First-principles data

With G0W0 from r²SCAN, we obtain for PdAgTl (P63/mmc) a lifetime of electrons at 2 eV by G0W0 of 14.4 fs, an inelastic mean free path of electrons at 2 eV by G0W0 of 16.9 nm, an inelastic mean free path of electrons at 5 eV by G0W0 of 3.4 nm, a lifetime of holes at 2 eV by G0W0 of 14.4 fs and an inelastic mean free path of holes at 2 eV by G0W0 of 2.5 nm.
Calculations on Sb3Te4 (No. 166) (start: r²SCAN) with G0W0 from r²SCAN yield a lifetime of electrons at 2 eV by G0W0 of 5.9 fs, an inelastic mean free path of electrons at 2 eV by G0W0 of 4.8 nm, a lifetime of holes at 2 eV by G0W0 of 13.1 fs, an inelastic mean free path of holes at 2 eV by G0W0 of 11.9 nm and an inelastic mean free path of electrons at 5 eV by G0W0 of 2.7 nm.
With G0W0 from r²SCAN, we obtain for YBeSi2 (No. 63) (start: r²SCAN) a lifetime of electrons at 2 eV by G0W0 of 10.3 fs, an inelastic mean free path of electrons at 2 eV by G0W0 of 6.9 nm, a lifetime of holes at 2 eV by G0W0 of 12.9 fs, an inelastic mean free path of holes at 2 eV by G0W0 of 8.0 nm and an inelastic mean free path of electrons at 5 eV by G0W0 of 1.2 nm.
With G0W0 from r²SCAN, we obtain for Nb2PdTe6 (No. 12) a lifetime of electrons at 2 eV by G0W0 of 5.6 fs, an inelastic mean free path of electrons at 2 eV by G0W0 of 1.2 nm, an inelastic mean free path of electrons at 5 eV by G0W0 of 0.8 nm, a lifetime of holes at 2 eV by G0W0 of 5.5 fs and an inelastic mean free path of holes at 2 eV by G0W0 of 1.4 nm.
Calculations on HfSiAs (No. 129) with G0W0 from r²SCAN yield a lifetime of electrons at 2 eV by G0W0 of 14.6 fs, an inelastic mean free path of electrons at 2 eV by G0W0 of 7.6 nm, an inelastic mean free path of electrons at 5 eV by G0W0 of 1.62 nm, a lifetime of holes at 2 eV by G0W0 of 7.1 fs and an inelastic mean free path of holes at 2 eV by G0W0 of 2.6 nm.
Calculations on Ni3Ga3Al (R3m) with G0W0 from r²SCAN yield a lifetime of electrons at 2 eV by G0W0 of 12.3 fs, an inelastic mean free path of electrons at 2 eV by G0W0 of 9.6 nm, an inelastic mean free path of electrons at 5 eV by G0W0 of 3.1 nm, a lifetime of holes at 2 eV by G0W0 of 7.5 fs and an inelastic mean free path of holes at 2 eV by G0W0 of 1.0 nm.